Simulation summary

At the r2SCAN+U level, Mn2LaRaO6 in P4/mmm shows a formation energy of -2.71 eV atom⁻¹.
According to DFT (r2SCAN), CoNiPd2As2 in Ibam has a formation energy of -0.30 eV atom⁻¹.
At the rev-vdW-DF2 level, Ga2Sb2Te5 in P-3m1 shows a formation energy of -0.13 eV atom⁻¹.
At the PET-OMat-S (machine-learned potential) level, TaCuLi2Te4 in P-42m shows a formation energy of -0.54 eV atom⁻¹.
According to DFT (r2SCAN), CdZn4S5 in P3m1 has a formation energy of -0.92 eV atom⁻¹.
According to hybrid DFT (HSE06), SnMgTlCsO4 in R3 has a formation energy of -1.64 eV atom⁻¹.
According to DFT (r2SCAN), zincblende beryllium selenide has a formation energy of -0.94 eV atom⁻¹.
At the r2SCAN+rVV10 level, K4Pa3UTe8 in R-3m shows a formation energy of -1.18 eV atom⁻¹.
According to r2SCAN+rVV10, HgBi2O4 in C2/m has a formation energy of -1.08 eV atom⁻¹.
At the hybrid DFT (HSE06) level, TiNb2Cd in P42/mmc shows a formation energy of 0.15 eV atom⁻¹.
According to PET-OMAD-S (machine-learned potential), Ga2Al3As3Sb2 in Imm2 has a formation energy of -0.25 eV atom⁻¹.
According to r2SCAN+rVV10, Ba4TeSe3 in Pmmm has a formation energy of -2.31 eV atom⁻¹.
According to r2SCAN+rVV10, CrP2Se6 in R3 has a formation energy of -0.28 eV atom⁻¹.
At the DFT (r2SCAN) level, Mn2Al5 in Cmcm shows a formation energy of -0.20 eV atom⁻¹.
At the DFT (r2SCAN) level, Cu2MnTe3 in P21/m shows a formation energy of -0.24 eV atom⁻¹.
At the DFT (r2SCAN) level, Pt3CaS4 in Pm-3n shows a formation energy of -0.94 eV atom⁻¹.
At the r2SCAN+D3 level, defect chalcopyrite In2HgTe4 shows a formation energy of -0.39 eV atom⁻¹.
At the DFT (r2SCAN) level, LuAlB2O6 in C2/c shows a formation energy of -3.12 eV atom⁻¹.
According to DFT (r2SCAN), Pt2AcB in P6222 has a formation energy of -0.93 eV atom⁻¹.
At the DFT (PBEsol) level, Zn2CdSeTe2 in C222 shows a formation energy of -0.33 eV atom⁻¹.
According to r2SCAN+rVV10, Sn4Te3S in Pmn21 has a formation energy of -0.30 eV atom⁻¹.
At the DFT (PBEsol) level, V2CdZnO7 in C2 shows a formation energy of -2.03 eV atom⁻¹.
At the DFT (r2SCAN) level, Zr2ScGe6 in P6/mmm shows a formation energy of -0.16 eV atom⁻¹.
At the SevenNet-l3i5 (machine-learned potential) level, Sc2NO in R-3m shows a formation energy of -2.54 eV atom⁻¹.
According to SG4, Sn3Pb3Te2Se4 in Cm (remark: doubtful: it includes the strain energy of another functional's geometry) has a formation energy of -0.42 eV atom⁻¹.
At the DFT-LDA level, strontium orthovanadate (Sr3V2O8) in C2 (remark: doubtful: it includes the strain energy of another functional's geometry) shows a formation energy of -3.41 eV atom⁻¹.
According to r2SCAN+rVV10, C11H13Cl2N3O8 in P21 has a formation energy of -0.14 eV atom⁻¹.
According to DFT (r2SCAN), Sn4PdIrCa2 in Amm2 has a formation energy of -0.65 eV atom⁻¹.
At the DFT (r2SCAN) level, trihafnium tetranitride (Hf3N4) in C2/m shows a formation energy of -1.87 eV atom⁻¹.
According to DFT (r2SCAN), Pd2ZnSiO5 in P2221 (nonmagnetic calculation) has a formation energy of -1.59 eV atom⁻¹.
At the DFT (r2SCAN) level, GaNbRu2 in P4/mmm shows a formation energy of -0.48 eV atom⁻¹.
According to DFT (PBE), Ba3V2O8 in R-3m has a formation energy of -2.90 eV atom⁻¹.